zinc-blende SiC
functional: GFN1-xTB (tight binding)
calculated direct band gap: 3.830 eV
experiment: smallest direct gap = 6.0 eV (3C, 298 K)

RhPt3In in Cmcm
functional: r²SCAN
N_4d(EF) of Rh in states/(eV·Rh atom): 1.15
N_5d(EF) of Pt in states/(eV·Pt atom): 0.65
N_5s(EF) of In in states/(eV·In atom): 0.065
N_5p(EF) of In in states/(eV·In atom): 0.11

LaOBr(001)/BiOI(001) interface
functional: r²SCAN+rVV10 with HSE06 band edges
band offset VBM(LaOBr) − VBM(BiOI): -0.417 eV
band offset CBM(LaOBr) − CBM(BiOI): 2.60 eV

Sr2Ag2MnO2Se2 in I4/mmm
functional: r²SCAN
density of electronic states g(E) within roughly 0.2 eV on either side of the Fermi level: 0.130 states/eV per atom
spin polarization P close to the Fermi level: -24.10 %
isotropic shear modulus μ (Hill approximation): 36.09 GPa
Hill-averaged Young's modulus: 92.44 GPa
single-crystal elastic constant C11: 128.5 GPa
single-crystal elastic constant C12: 60.05 GPa

Rb2PO3F in Pnma
functional: HSE06+D3
net magnetic moment μ: 0.00 μB per atom

YTiSb in P4/nmm
functional: r²SCAN
net magnetic moment μ: 0.00 μB per atom

SrYSn6 in P4/mmm
functional: PBEsol with spin–orbit coupling
plasma energy ħω_p along a: 5.8 eV
c-axis plasma frequency: 5.9 eV

CdGa4As4S in R3m, at 300 kelvin
functional: r²SCAN
phononic part of the thermal conductivity: 16 W/(m K)
lattice thermal conductivity κl in the absence of isotopic disorder: 16 W/(m K)
lattice thermal conductivity at a grain size of 100 nm: 7.6 W/(m K)
lattice thermal diffusivity: 9.7 mm²/s
heat capacity at constant volume (Cv): 1.66 MJ/(m³ K)
anharmonic phonon linewidth as a percentage of phonon frequency (weighted by heat capacity): 0.70

Ca2Zn5Si3 in P-4m2
functional: r²SCAN
imaginary part of the interband dielectric function at 3 eV: 15
imaginary part of the interband dielectric function at 5 eV: 6.7

Ga2SiS in I-42d
functional: GW (G0W0 from r²SCAN)
calculated electronic band gap: 2.28 eV

ZnWO4 in P2/c, Li on Zn's site
functional: r²SCAN with HSE06 band edges
charge-state transition level (-/0) referenced to the VBM: 0.65 eV
charge-state transition level (-/0) under the CBM: 3.73 eV

K2HfBr5Cl in I4mm
functional: r²SCAN+rVV10
ΔEf: -1.89 eV atom⁻¹